DFT results

Formula  Space group  Case  Method  Electronic heat capacity coefficient γ [mJ/(mol K²)]
Co<sub>2</sub>Ir<sub>3</sub>W  C2/m  uniaxial [001] strain of -2.25%, laterally clamped  PBEsol+DMFT  22.002